Im-3m Fe(111) on Fm-3m CaF2(111)
functional: r2SCAN+rVV10 with HSE06 band edges
remark: this method failed a lab check: a barrier's change between two metals on one substrate
electron barrier: 2.96 eV
hole barrier: 6.53 eV

CrScC2 (#59), (001) facet
functional: r2SCAN
surface energy: 2.14 J/m²